Calculated properties

formula & space group & functional & result \\
\hline
Ca2Pt4Al3Ge & P-4m2 & r2SCAN & Ca 3d partial density of states at the Fermi level per eV per Ca atom 0.42; Pt 5d partial density of states at the Fermi level per eV per Pt atom 0.38; Al 3p partial density of states at the Fermi level per eV per Al atom 0.44; Ge 4s partial density of states at the Fermi level per eV per Ge atom 0.037; Ge 4p partial density of states at the Fermi level per eV per Ge atom 0.54 \\
Ta6CoSn2 & P-62m, no. 189 & r2SCAN & Ta 5d partial density of states at the Fermi level per eV per Ta atom 0.59; Co 3d partial density of states at the Fermi level per eV per Co atom 0.45; Sn 5s partial density of states at the Fermi level per eV per Sn atom 0.008; Sn 5p partial density of states at the Fermi level per eV per Sn atom 0.043 \\
Fe7Ge4 & Cmcm, no. 63 & r2SCAN & Fe 3d partial density of states at the Fermi level per eV per Fe atom 0.71; Ge 4s partial density of states at the Fermi level per eV per Ge atom 0.017; Ge 4p partial density of states at the Fermi level per eV per Ge atom 0.15 \\
TlAgUSe4 & P-1, no. 2 & r2SCAN+rVV10 & Tl 6s partial density of states at the Fermi level per eV per Tl atom 0.008; Tl 6p partial density of states at the Fermi level per eV per Tl atom 0.008; Ag 4d partial density of states at the Fermi level per eV per Ag atom 0.033; U 6d partial density of states at the Fermi level per eV per U atom 0.039; U 5f partial density of states at the Fermi level per eV per U atom 0.52; Se 4p partial density of states at the Fermi level per eV per Se atom 0.11 \\
Tm-124 (Ba2TmCu4O8) & - & r2SCAN & Ba 5d partial density of states at the Fermi level per eV per Ba atom 0.012; Tm 5d partial density of states at the Fermi level per eV per Tm atom 0.005; Cu 3d partial density of states at the Fermi level per eV per Cu atom 0.25; O 2p partial density of states at the Fermi level per eV per O atom 0.13 \\
Y2Cu4GaSi3 & P-4m2, no. 115 & r2SCAN & Y 4d partial density of states at the Fermi level per eV per Y atom 0.47; Cu 3d partial density of states at the Fermi level per eV per Cu atom 0.10; Ga 4s partial density of states at the Fermi level per eV per Ga atom 0.041; Ga 4p partial density of states at the Fermi level per eV per Ga atom 0.23; Si 3p partial density of states at the Fermi level per eV per Si atom 0.31 \\
Cu3Al & Immm, no. 71 & r2SCAN & Cu 3d partial density of states at the Fermi level per eV per Cu atom 0.089; Al 3p partial density of states at the Fermi level per eV per Al atom 0.43 \\
VWAl & Cmcm, no. 63 & r2SCAN & V 3d partial density of states at the Fermi level per eV per V atom 0.56; W 5d partial density of states at the Fermi level per eV per W atom 0.32; Al 3p partial density of states at the Fermi level per eV per Al atom 0.087 \\
La6RhAl2 & P-62m, no. 189 & r2SCAN & La 5d partial density of states at the Fermi level per eV per La atom 1.24; La 4f partial density of states at the Fermi level per eV per La atom 0.13; Rh 4d partial density of states at the Fermi level per eV per Rh atom 0.24; Al 3p partial density of states at the Fermi level per eV per Al atom 0.59 \\
TaIrAl & I4mm, no. 107 & r2SCAN & Ta 5d partial density of states at the Fermi level per eV per Ta atom 1.00; Ir 5d partial density of states at the Fermi level per eV per Ir atom 0.38; Al 3p partial density of states at the Fermi level per eV per Al atom 0.15 \\
Sr2CuAu2 & C2/m, no. 12 & r2SCAN & Sr 4d partial density of states at the Fermi level per eV per Sr atom 0.54; Cu 3d partial density of states at the Fermi level per eV per Cu atom 0.070; Au 5d partial density of states at the Fermi level per eV per Au atom 0.048 \\
Au6AlBi & P4/mmm, no. 123 & r2SCAN & Au 5d partial density of states at the Fermi level per eV per Au atom 0.10; Al 3p partial density of states at the Fermi level per eV per Al atom 0.46; Bi 6s partial density of states at the Fermi level per eV per Bi atom 0.010; Bi 6p partial density of states at the Fermi level per eV per Bi atom 0.76 \\
Ti4Ni2Pt3 & C2/m & r2SCAN & Ti 3d partial density of states at the Fermi level per eV per Ti atom 1.08; Ni 3d partial density of states at the Fermi level per eV per Ni atom 0.53; Pt 5d partial density of states at the Fermi level per eV per Pt atom 0.27 \\
Nb2Pd6Pt & C2/m, no. 12 & r2SCAN & Nb 4d partial density of states at the Fermi level per eV per Nb atom 1.01; Pd 4d partial density of states at the Fermi level per eV per Pd atom 0.30; Pt 5d partial density of states at the Fermi level per eV per Pt atom 0.31 \\
Ca4FeSn8 & Pmm2 & r2SCAN & Ca 3d partial density of states at the Fermi level per eV per Ca atom 0.42; Fe 3d partial density of states at the Fermi level per eV per Fe atom 0.98; Sn 5s partial density of states at the Fermi level per eV per Sn atom 0.055; Sn 5p partial density of states at the Fermi level per eV per Sn atom 0.47 \\
Ti3Cr2Si3 & P63/mcm & r2SCAN & Ti 3d partial density of states at the Fermi level per eV per Ti atom 0.78; Cr 3d partial density of states at the Fermi level per eV per Cr atom 0.90; Si 3p partial density of states at the Fermi level per eV per Si atom 0.071 \\